Q: What does r2SCAN+U+rVV10 give for TiI2Cl (space group Cmcm, No. 63)?
A: The energy above hull is 21 meV/atom, the density is 4.20 g/cm³ and the formation energy with spin-orbit coupling is -1.225 eV/atom.

Q: What does r2SCAN+rVV10 give for CsNa2PSe4 (space group I-42m, No. 121)?
A: The energy above hull is 27 meV/atom, the cohesive energy is 3.12 eV/atom and the density is 3.60 g/cm³.

Task: estimate the r2SCAN meta-GGA result for Sr3DyRhO6 (space group R-3c) (remark: 4f levels left out).
Answer: energy above hull 0.0 meV/atom and density 6.64 g/cm³

Q: What does r2SCAN+U give for Cu2FeO2(BO3) (space group P21/c)?
A: The energy above hull is 19 meV/atom and the density is 5.15 g/cm³.